Q: What does r2SCAN give for Sc4HfSiN4 (R-3m)?
A: The net magnetic moment is 0.00 μB per formula unit.

Q: What does r²SCAN+U give for NaFe(SO4)F (C2/c, no. 15)?
A: The net magnetic moment is 0.00 μB per formula unit.

Task: estimate the r2SCAN result for Sc5Co4Rh (P4/mmm, no. 123).
Answer: net magnetic moment 0.00 μB per formula unit

Q: What does r2SCAN give for CaPdIn (P-62m, no. 189)?
A: The net magnetic moment is 0.00 μB per formula unit.

Q: What does AM05 give for MnGaNO (Pca21, no. 29) (remark: not the ground state)?
A: The net magnetic moment is 5.0 μB per formula unit.

Task: estimate the r2SCAN result for LiInRh4O8 (F-43m, no. 216).
Answer: net magnetic moment 0.00 μB per formula unit

Q: What does r2SCAN give for SrIr8O20 (P-421m, no. 113)?
A: The net magnetic moment is 0.00 μB per formula unit.

Q: What does r2SCAN give for LuYTa2O8 (C2)?
A: The net magnetic moment is 0.00 μB per formula unit.

Task: estimate the r2SCAN result for LaRhIn2 (Cmcm, no. 63).
Answer: net magnetic moment 0.00 μB per formula unit

Task: estimate the r2SCAN result for Hf2Mn3Al (P63/mmc) (remark: the magnetic order is undecided).
Answer: net magnetic moment 0.00 μB per formula unit

Q: What does r²SCAN+U give for Sr10Fe5WMo4O30 (P-1)?
A: The net magnetic moment is 20.0 μB per formula unit.

Q: What does r²SCAN+U give for NaMn4O8 (I4/m, no. 87)?
A: The net magnetic moment is 13.0 μB per formula unit.

Task: estimate the r²SCAN+U+rVV10 result for Li2V4O9 (P4/n, no. 85).
Answer: net magnetic moment 0.00 μB per formula unit

Q: What does r²SCAN+rVV10 give for La2MnAl8 (P4/mmm, no. 123) (remark: another spin order may be lower)?
A: The net magnetic moment is 2.42 μB per formula unit.

Q: What does r²SCAN+U give for K3CrW2O9 (P-3m1)?
A: The net magnetic moment is 0.00 μB per formula unit.

Task: estimate the HISS result for Mg3HfTi2Ag6 (Cmmm, no. 65) (remark: another spin order may be lower).
Answer: net magnetic moment 3.29 μB per formula unit